Computed values

When Ba2SrZn (Cmm2, No. 35) is calculated with DFT (r2SCAN), the unit cell volume is 373.1 Å³ and the number of atoms in the cell is 8.